Computed values

According to DFT-r2SCAN, Sc6Ir5Ga [Immm, #71] has a unit cell volume (24 atoms) of 404.9 Å³ and a volume per atom of 16.87 Å³.